At the DFT (PBEsol) level, In2Sc2YN5 [R-3m, no. 166] shows a Debye temperature from elastic wave velocities of 582.8 K.
At the DFT (PBEsol) level, Hf2Ta3Si4 [P21/c] shows a Debye temperature from elastic wave velocities of 420.9 K.